Computed values

B3P2N [Cmcm] by GFN1-xTB (tight binding) (remark: doubtful: the cell and its end members may not have kept one structure) -> mixing energy relative to BN and BP in the P63/mmc structure 90.03 meV/atom